Simulation summary

With r2SCAN meta-GGA, we obtain for Fe4RhGe (P4/mmm) a shear modulus of 93 GPa and a Young's modulus of 238 GPa.
With r2SCAN meta-GGA, we obtain for AuPt2Ca2 (Immm, No. 71) a shear modulus of 31.5 GPa, a Young's modulus of 85.0 GPa, a Poisson ratio of 0.35, a density of 10.3 g/cm³, a hydrostatic bulk modulus of 91.3 GPa and a universal anisotropy index of 0.83.
Calculations on Ga2Ni3Ca (P6_3/mmc, No. 194) with r2SCAN meta-GGA yield a shear modulus of 43 GPa and a Young's modulus of 111 GPa.
With r2SCAN meta-GGA, we obtain for Sc6InSi2 (Immm) a shear modulus of 50.0 GPa, a Young's modulus of 124 GPa, a Poisson ratio of 0.24, a density of 3.81 g/cm³, a hydrostatic bulk modulus of 79.0 GPa and a universal anisotropy index of 0.21.
With r²SCAN+rVV10, we obtain for Sn2Sb2Te5 (P-3m1, No. 164) a shear modulus of 23.8 GPa, a Young's modulus of 58.4 GPa, a Poisson ratio of 0.23, a density of 6.39 g/cm³, a hydrostatic bulk modulus of 34.3 GPa and a universal anisotropy index of 1.7.
Calculations on alpha1-Cr2P2O7 with r²SCAN+U yield a shear modulus of 42 GPa and a Young's modulus of 111 GPa.
Calculations on Al4AuAg3Sr2 (P-4m2, No. 115) with r2SCAN meta-GGA yield a shear modulus of 25.6 GPa, a Young's modulus of 68.1 GPa, a Poisson ratio of 0.33, a density of 6.11 g/cm³, a hydrostatic bulk modulus of 66.1 GPa and a universal anisotropy index of 0.76.
With r2SCAN meta-GGA, we obtain for FePdPt4P (P4/mmm) a shear modulus of 77.9 GPa, a Young's modulus of 210 GPa, a Poisson ratio of 0.35, a density of 15.5 g/cm³, a hydrostatic bulk modulus of 230 GPa and a universal anisotropy index of 0.61.
Calculations on PaNaO3 (Pnma, No. 62) with r²SCAN+rVV10 yield a shear modulus of 57 GPa and a Young's modulus of 141 GPa.
With r2SCAN meta-GGA, we obtain for Fe4WSc (F-43m, No. 216) a shear modulus of 90.7 GPa, a Young's modulus of 229 GPa, a Poisson ratio of 0.27, a density of 9.25 g/cm³, a hydrostatic bulk modulus of 163 GPa and a universal anisotropy index of 0.08.
Calculations on PdRu3Y4 (P4/mmm, No. 123) with r2SCAN meta-GGA yield a shear modulus of 45.6 GPa, a Young's modulus of 121 GPa, a Poisson ratio of 0.32, a density of 7.98 g/cm³, a hydrostatic bulk modulus of 114 GPa and a universal anisotropy index of 0.22.
When Ca3Cr2Si3O12 (Ia-3d) is measured, the shear modulus is 92 GPa (uvarovite, garnet, single crystal, 298 K). With r²SCAN+U, we obtain for Ca3Cr2Si3O12 (Ia-3d) a shear modulus of 96 GPa and a Young's modulus of 239 GPa.
With r²SCAN+rVV10, we obtain for NaNdC2O6 (Pmc2_1, No. 26) a shear modulus of 38 GPa and a Young's modulus of 100 GPa.
Calculations on orthorhombic NiPr2O4 (Cmce, No. 64) with r²SCAN+U yield a shear modulus of 73.9 GPa, a Young's modulus of 190 GPa, a Poisson ratio of 0.29, a density of 7.19 g/cm³, a hydrostatic bulk modulus of 147 GPa and a universal anisotropy index of 0.41.
With r2SCAN meta-GGA, we obtain for Au2NbTa2 (I4/mmm, No. 139) a shear modulus of 70 GPa and a Young's modulus of 188 GPa.
Calculations on Ir7Hf4Ge6 (Im-3m, No. 229) with r2SCAN meta-GGA yield a shear modulus of 104 GPa, a Young's modulus of 270 GPa, a Poisson ratio of 0.30, a density of 15.3 g/cm³, a hydrostatic bulk modulus of 222 GPa and a universal anisotropy index of 0.03.
With r2SCAN meta-GGA, we obtain for YbSe2 (P4/nmm, No. 129) a shear modulus of 29.3 GPa, a Young's modulus of 76.6 GPa, a Poisson ratio of 0.31, a density of 8.06 g/cm³, a hydrostatic bulk modulus of 64.1 GPa and a universal anisotropy index of 1.3.
Calculations on Ga2InZn6 (P4/mmm, No. 123) with r2SCAN meta-GGA yield a shear modulus of 15.2 GPa, a Young's modulus of 42.5 GPa, a Poisson ratio of 0.40, a density of 7.11 g/cm³, a hydrostatic bulk modulus of 68.9 GPa and a universal anisotropy index of 3.0.
Calculations on Pt3MnSr2Si4 (P-4m2, No. 115) with r2SCAN meta-GGA yield a shear modulus of 51.0 GPa, a Young's modulus of 133 GPa, a Poisson ratio of 0.30, a density of 8.35 g/cm³, a hydrostatic bulk modulus of 111 GPa and a universal anisotropy index of 0.49.
With r2SCAN meta-GGA, we obtain for Ga2AuCuY (P4/nmm, No. 129) a shear modulus of 40.0 GPa, a Young's modulus of 107 GPa, a Poisson ratio of 0.33, a density of 9.00 g/cm³, a hydrostatic bulk modulus of 107 GPa and a universal anisotropy index of 0.40.
Calculations on InPd6Te2 (P-62m, No. 189) with r2SCAN meta-GGA yield a shear modulus of 16.9 GPa, a Young's modulus of 48.4 GPa, a Poisson ratio of 0.44, a density of 10.3 g/cm³, a hydrostatic bulk modulus of 120 GPa and a universal anisotropy index of 0.46.
With r2SCAN meta-GGA, we obtain for NbNaF6 (R-3, No. 148) a shear modulus of 7 GPa and a Young's modulus of 12 GPa.
Calculations on MgBi4O9 (P2/c, No. 13) with r2SCAN meta-GGA yield a shear modulus of 36.6 GPa, a Young's modulus of 96.9 GPa, a Poisson ratio of 0.32, a density of 8.38 g/cm³, a hydrostatic bulk modulus of 88.9 GPa and a universal anisotropy index of 0.93.
With r2SCAN meta-GGA, we obtain for Mg5RhAu (P4/mmm) a shear modulus of 26.8 GPa, a Young's modulus of 71.1 GPa, a Poisson ratio of 0.32, a density of 5.22 g/cm³, a hydrostatic bulk modulus of 67.5 GPa and a universal anisotropy index of 0.83.
Calculations on AuAg2Cu2Pd2 (C2/m, No. 12) with r2SCAN meta-GGA yield a shear modulus of 38.7 GPa, a Young's modulus of 107 GPa, a Poisson ratio of 0.38, a density of 11.9 g/cm³, a hydrostatic bulk modulus of 145 GPa and a universal anisotropy index of 1.8.
Calculations on HfTi5Fe6 (Cmmm) with r2SCAN meta-GGA yield a shear modulus of 112 GPa, a Young's modulus of 283 GPa, a Poisson ratio of 0.26, a density of 7.94 g/cm³, a hydrostatic bulk modulus of 200 GPa and a universal anisotropy index of 0.37.
With r²SCAN+rVV10, we obtain for Ba2Ag3Se2S2 (I4/mmm) a shear modulus of 20.6 GPa, a Young's modulus of 54.5 GPa, a Poisson ratio of 0.32, a density of 6.15 g/cm³, a hydrostatic bulk modulus of 48.2 GPa and a universal anisotropy index of 1.7.
With r2SCAN meta-GGA, we obtain for MgSrBaF6 (P-31c, No. 163) a shear modulus of 20.5 GPa, a Young's modulus of 54.5 GPa, a Poisson ratio of 0.33, a density of 3.81 g/cm³, a hydrostatic bulk modulus of 47.4 GPa and a universal anisotropy index of 1.8.
Calculations on MoMnNaO4F (C2/c, No. 15) with r²SCAN+U yield a shear modulus of 32 GPa and a Young's modulus of 81 GPa.
Calculations on Ti5Co4Ir (P4/mmm) with r2SCAN meta-GGA yield a shear modulus of 93.4 GPa, a Young's modulus of 238 GPa, a Poisson ratio of 0.28, a density of 8.11 g/cm³, a hydrostatic bulk modulus of 177 GPa and a universal anisotropy index of 0.00.
Calculations on LaBa2B18 (P4/mmm, No. 123) with r2SCAN meta-GGA yield a shear modulus of 142 GPa, a Young's modulus of 329 GPa, a Poisson ratio of 0.16, a density of 4.47 g/cm³, a hydrostatic bulk modulus of 161 GPa and a universal anisotropy index of 0.46.
Calculations on Bi2Pd2Sr (P2_1/m, No. 11) with r²SCAN+rVV10 yield a shear modulus of 17 GPa and a Young's modulus of 47 GPa.